## Na₆WP₄ in P6₃mc, temperature: 600, bands: hse06, doping: 19
Boltzmann transport at a constant relaxation time (r2SCAN's bands fitted to HSE06's, with spin-orbit coupling) results
Seebeck coefficient with 10¹⁹ holes per cm³ at 600 K from the bands alone: 568 μV/K
conductivity mass with 10¹⁹ holes per cm³ at 600 K: 3.16 mₑ
complexity factor with 10¹⁹ holes per cm³ at 600 K: 1.5
peak power factor with holes at 600 K for 10 fs: 23.9 μW/(cm K²)
peak power factor with holes at 600 K for 10 fs along the best axis: 47.4 μW/(cm K²)
ratio of the best axis's peak power factor with holes at 600 K to the worst axis's at that doping: 3.8